First-principles data

DFT-PBE predicts that PtNa4O4 [I4/m] has a unit cell volume (18 atoms) of 248.7 Å³ and a volume per atom of 13.82 Å³.
optB88-vdW gives PbMg2SiSb4 [I-4] a volume of the unit cell of 542.7 Å³ and a number of formula units Z of 2.
DFT-r2SCAN predicts that Be2Ni [Fddd] has a unit cell volume (24 atoms) of 203.8 Å³ and a volume per atom of 8.490 Å³.
DFT-r2SCAN predicts that ZnNi2Ca2 [Immm] has a cell volume (Z = 2) of 188.6 Å³.